Simulation summary

MnFePtCo5 (Pmmm, no. 47); PBEsol (remark: doubtful; another spin order may be lower); total magnetic moment: 12.30 μB/formula unit